Values from experiment

When MnAs0.91P0.09 is measured, the Sommerfeld coefficient is 11.6 mJ/(mol K²).
When Nb is measured, the Sommerfeld coefficient is 7.8 mJ/(mol K²).
When V0.85Ti0.15 (Im-3m, bcc, normal state) is measured, the Sommerfeld coefficient is 10.3 mJ/(mol K²).
When TaS2 (1T, quenched with excess S; low-temperature points deviate upward) is measured, the Sommerfeld coefficient is 2.7 mJ/(mol K²).
When Th (cubic) is measured, the Sommerfeld coefficient is 4.6 mJ/(mol K²).
When La0.8Ce0.2Pd3 (Pm-3m, AuCu3 type, fit including spin-fluctuation T^2 ln T term) is measured, the Sommerfeld coefficient is 30.32 mJ/(mol K²).
Researchers measured UNi2Ge2 (I4/mmm, ThCr2Si2 type) and found that its Sommerfeld coefficient is 39.5 mJ/(mol K²).
Researchers measured PrFe4P12 (filled skutterudite, in 6 T magnetic field, field-induced heavy-fermion state, approximate) and found that its Sommerfeld coefficient is 1401 mJ/(mol K²).
Researchers measured Ta0.10W0.90 (Im-3m, A2 (bcc)) and found that its Sommerfeld coefficient is 0.92 mJ/(mol K²).
Researchers measured Nb and found that its Sommerfeld coefficient is 8.5 mJ/(mol K²).
When Zr (P63/mmc, hcp) is measured, the Sommerfeld coefficient is 2.97 mJ/(mol K²).
When Mo0.5Re0.5 is measured, the Sommerfeld coefficient is 4.4 mJ/(mol K²).
When Pt (low-temperature limit) is measured, the Sommerfeld coefficient is 7 mJ/(mol K²).
Researchers measured Cu (low temperature) and found that its Sommerfeld coefficient is 0.7431 mJ/(mol K²).
Researchers measured Ag5Pb2O6 and found that its Sommerfeld coefficient is 3.42 mJ/(mol K²).
When Mo0.240Re0.204Ru0.299Pd0.117Pt0.140 (hcp) is measured, the Sommerfeld coefficient is 2.77 mJ/(mol K²).